According to DFT-PBEsol, Ba2O3Zn [Immm] has a mean electron effective mass of 0.58 m_e.